hexagonal HfS₂ [P6₃/mmc, hexagonal] by r2SCAN+rVV10 => monolayer E_vac − E_VBM 6.70 eV, electron affinity EEA of the free-standing monolayer 5.08 eV, vertical distance between the top and bottom atoms of a layer 2.88 angstrom, strain ε of the layer when freed from the bulk 0.0 %, center-to-center distance between adjacent layers in the bulk 6.45 angstrom, minimum interlayer atom–atom distance 3.58 angstrom